DFT results

Formula & Symmetry & System & Theory & Remark & Result \\
\hline
CaVGe$_3$(10$\bar{1}$0) slab & P6$_3$/mmc & 21.3 Å film & HSE06 hybrid DFT & - & computed band gap 0.00 eV \\
Sr$_6$V$_5$ReO$_{18}$ & P4/mmm & - & r2SCAN meta-GGA & - & computed band gap 0.00 eV \\
CrFe & Cmme & - & r2SCAN meta-GGA & - & field gradient Vzz (Cr) 0.75 ×10²¹ V/m²; field gradient's asymmetry (Cr) 0.79; quadrupole coupling size (Cr) 2.73 MHz; highest NQR line (Cr) 1.50 MHz; field gradient Vzz (Fe) 1.01 ×10²¹ V/m²; field gradient's asymmetry (Fe) 0.44 \\
CaMn$_5$Cl$_{12}$ & C2/m & - & r2SCAN+U+rVV10 & - & nearest neighbours (Mn–Cl) 2.54 Å; nearest neighbours (Ca–Cl) 2.70 Å \\
Zr$_5$TiO$_3$ & P31m & - & SCAN & doubtful: it includes the strain energy of another functional's geometry & energy of mixing from Ti2O and Zr2O in the P-3m1 structure 36.96 meV/atom \\
Fe$_2$Ni$_2$Ga & R$\bar{3}$m & - & r2SCAN meta-GGA & - & volume 11.6 Å³ per atom \\
CaPtCd & Pnma & - & r2SCAN meta-GGA & - & absorption of a small sphere in water (400 to 700 nm) 22 μm²/μm³; absorption of a small sphere in water (700 to 1350 nm) 6.6 μm²/μm³ \\
perovskite KNiF3 & Pm-3m & - & r2SCAN+rVV10 & in its own antiferromagnetic order & magnetic moment 0.00 μB per atom \\
Sc$_2$Rh & Fd$\bar{3}$m & - & r2SCAN meta-GGA & - & reflectance (450 nm) 52 %; reflectance (550 nm) 59 %; reflectance (633 nm) 51 %; reflectance (650 nm) 50 % \\
Tm3Ir3Ga8 & Immm & - & r2SCAN meta-GGA & - & reflectance (450 nm) 48 %; reflectance (550 nm) 51 %; reflectance (633 nm) 49 %; reflectance (650 nm) 48 % \\
Y$_2$Ir$_3$Al & R$\bar{3}$m & - & r2SCAN meta-GGA & - & computed band gap with spin-orbit coupling 0.00 eV \\
stibnite Sb2S3 & Pnma & Sb on S's site, site 4c at 0.38 0.25 0.56 & r2SCAN+rVV10 with HSE06 band edges & - & emission width at 300 K (electron capture at charge 0) 0.34 eV \\
Ca$_4$Se$_3$ & R$\bar{3}$m & - & r2SCAN meta-GGA & - & shear modulus 24 GPa; Young's modulus 61 GPa \\
Mo$_3$Ti$_2$Se$_7$Te$_3$ & P3m1 & - & HSE06 hybrid DFT & doubtful: it includes the strain energy of another functional's geometry & formation energy -0.64 eV per atom \\
WC-type RuB & - & - & r2SCAN meta-GGA & - & absorption of a small sphere in water (400 to 700 nm) 13 μm²/μm³; absorption of a small sphere in water (700 to 1350 nm) 6.1 μm²/μm³ \\
LiUCl$_6$ & C2 & - & r2SCAN+rVV10 & - & magnetic moment 0.12 μB per atom \\